DFT results

Task: estimate the r2SCAN+rVV10 result for YbCaK2P2 (P-4m2).
Answer: energy above the convex hull 38 meV per atom, atomization energy per atom 3.19 eV per atom, D_calc 3.21 g/cc and formation energy with SOC -0.952 eV per atom

Q: What does r2SCAN+rVV10 give for PdSrBr5 (C2/c)?
A: The energy above the convex hull is 40 meV per atom, the atomization energy per atom is 3.17 eV per atom and the D_calc is 4.56 g/cc.

Q: What does r2SCAN+U give for MoO(PO4) (Pnma)?
A: The energy above the convex hull is 8 meV per atom and the D_calc is 3.83 g/cc.
Experiment gives MoO(PO4) (P4/n) a density of 4.06 g/cm³ (single crystal, directly measured density).

Task: estimate the r2SCAN+U+rVV10 result for MoS2Br12 (C2/m).
Answer: energy above the convex hull 53 meV per atom and D_calc 3.44 g/cc

Task: estimate the r2SCAN meta-GGA result for SnCa2GeN4 (Pmn21).
Answer: energy above the convex hull 96 meV per atom, atomization energy per atom 4.42 eV per atom, D_calc 4.48 g/cc and formation energy with SOC -0.607 eV per atom

Task: estimate the r2SCAN+U result for WBaF7 (P21/m).
Answer: energy above the convex hull 0.0 meV per atom and D_calc 5.81 g/cc

Q: What does r2SCAN+rVV10 give for RbTl2TmCl6 (R-3) (remark: 4f levels left out)?
A: The energy above the convex hull is 24 meV per atom, the D_calc is 4.51 g/cc and the formation energy with SOC is -2.008 eV per atom.

Q: What does r2SCAN+rVV10 give for C2H12B2N2 (P21/c)?
A: The energy above the convex hull is 205 meV per atom, the atomization energy per atom is 3.90 eV per atom and the D_calc is 1.11 g/cc.

Q: What does r2SCAN+U give for Co5P8O28 (P-1)?
A: The energy above the convex hull is 128 meV per atom and the D_calc is 3.02 g/cc.

Task: estimate the r2SCAN+rVV10 result for Cs3AuO (P63/mmc).
Answer: energy above the convex hull 0.0 meV per atom, atomization energy per atom 2.67 eV per atom, D_calc 5.71 g/cc and formation energy with SOC -0.846 eV per atom

Q: What does r2SCAN+rVV10 give for PbLiRb2I5 (Cmc21)?
A: The energy above the convex hull is 3 meV per atom, the atomization energy per atom is 2.84 eV per atom, the D_calc is 4.63 g/cc and the formation energy with SOC is -1.285 eV per atom.

Task: estimate the r2SCAN meta-GGA result for AlCr3 (Immm).
Answer: energy above the convex hull 0.0 meV per atom, atomization energy per atom 3.65 eV per atom and D_calc 5.71 g/cc

Task: estimate the r2SCAN+U+rVV10 result for titanium trichloride (C2/c).
Answer: energy above the convex hull 0.0 meV per atom and D_calc 2.65 g/cc
Measurements on TiCl3 (phase not stated) find a density of 2.66 g/cm³ (298 K).

Task: estimate the r2SCAN+U result for CaV2O9P2 (Pnma).
Answer: energy above the convex hull 0.0 meV per atom and D_calc 3.44 g/cc

Task: estimate the r2SCAN+U result for Ta2CrZn2O8 (C2/c).
Answer: energy above the convex hull 76 meV per atom, D_calc 7.53 g/cc and formation energy with SOC -2.533 eV per atom

Task: estimate the r2SCAN+rVV10 result for CaCdCl4 (P2/m).
Answer: energy above the convex hull 29 meV per atom, atomization energy per atom 3.55 eV per atom and D_calc 3.12 g/cc

Task: estimate the r2SCAN+rVV10 result for CrSbTe3 (Pnma).
Answer: energy above the convex hull 2 meV per atom, atomization energy per atom 3.10 eV per atom, D_calc 6.32 g/cc and formation energy with SOC -0.281 eV per atom

Q: What does r2SCAN+rVV10 give for Be2CsCl5 (C2)?
A: The energy above the convex hull is 0.0 meV per atom, the atomization energy per atom is 3.82 eV per atom and the D_calc is 2.80 g/cc.

Task: estimate the r2SCAN+rVV10 result for Sc2PoS2 (Immm).
Answer: energy above the convex hull 36 meV per atom, atomization energy per atom 5.22 eV per atom, D_calc 4.71 g/cc and formation energy with SOC -1.777 eV per atom

Q: What does r2SCAN+rVV10 give for SnBa2K4P4 (Cc)?
A: The energy above the convex hull is 0.0 meV per atom, the atomization energy per atom is 3.14 eV per atom, the D_calc is 3.15 g/cc and the formation energy with SOC is -0.793 eV per atom.

Q: What does r2SCAN meta-GGA give for HfPb3Na2S6 (C2/m)?
A: The energy above the convex hull is 34 meV per atom, the atomization energy per atom is 4.05 eV per atom, the D_calc is 6.01 g/cc and the formation energy with SOC is -1.096 eV per atom.

Task: estimate the r2SCAN+rVV10 result for PbLiCs2Br5 (Cmc21).
Answer: energy above the convex hull 21 meV per atom, atomization energy per atom 3.17 eV per atom, D_calc 4.44 g/cc and formation energy with SOC -1.618 eV per atom

Q: What does r2SCAN meta-GGA give for ScNaGe2O6 (C2/c)?
A: The energy above the convex hull is 0.0 meV per atom, the atomization energy per atom is 5.42 eV per atom and the D_calc is 4.13 g/cc.

Task: estimate the r2SCAN meta-GGA result for molybdenum trioxide (Cmcm).
Answer: energy above the convex hull 5 meV per atom, atomization energy per atom 5.60 eV per atom and D_calc 4.18 g/cc
In the lab, MoO3 (molybdite, orthorhombic, Pnma) shows a density of 4.692 g/cm³ (294 K). In the lab, MoO3 (rhombic, Pnma) shows a cohesive energy of 5.5367 eV per atom (0 K).

Task: estimate the r2SCAN+rVV10 result for U2PmCs3S6 (C2/m).
Answer: energy above the convex hull 0.0 meV per atom, D_calc 5.53 g/cc, non-4f contribution to the total magnetic moment 6 μB per formula unit and formation energy with SOC -1.873 eV per atom

Q: What does r2SCAN meta-GGA give for BeAg2SiSe4 (I-4)?
A: The energy above the convex hull is 17 meV per atom, the atomization energy per atom is 3.52 eV per atom and the D_calc is 5.29 g/cc.

Task: estimate the r2SCAN+rVV10 result for C22H20Mn2N4O12P2 (P-1).
Answer: energy above the convex hull 183 meV per atom, atomization energy per atom 5.19 eV per atom and D_calc 1.84 g/cc

Task: estimate the r2SCAN meta-GGA result for VSrNaS4 (P21/m).
Answer: energy above the convex hull 17 meV per atom, atomization energy per atom 4.25 eV per atom and D_calc 2.86 g/cc

Task: estimate the r2SCAN meta-GGA result for CeNCl (P4/nmm).
Answer: energy above the convex hull 0.0 meV per atom, atomization energy per atom 5.51 eV per atom and D_calc 5.78 g/cc

Task: estimate the r2SCAN+rVV10 result for URb4S5 (I4).
Answer: energy above the convex hull 61 meV per atom, atomization energy per atom 3.91 eV per atom, D_calc 3.86 g/cc and formation energy with SOC -1.457 eV per atom

Q: What does r2SCAN meta-GGA give for Ta2Te4O13 (P-1)?
A: The energy above the convex hull is 0.0 meV per atom, the atomization energy per atom is 5.08 eV per atom, the D_calc is 6.48 g/cc and the formation energy with SOC is -1.810 eV per atom.

Q: What does r2SCAN+rVV10 give for CsCuRhBr6 (C2)?
A: The energy above the convex hull is 83 meV per atom, the atomization energy per atom is 2.97 eV per atom and the D_calc is 4.32 g/cc.